First-principles data

monoclinic CoNi6 in C2/m, #12; r2SCAN (remark: another spin order may be lower); net moment: 5.99 μB/formula unit
monoclinic TaIr in P21/m, #11; r2SCAN; net moment: 0.00 μB/formula unit
Rb2In4O7 in P-31m; r2SCAN+rVV10; net moment: 0.00 μB/formula unit
tetragonal BaAgCuSiS4 in I-4, #82; HSE06; net moment: 0.00 μB/formula unit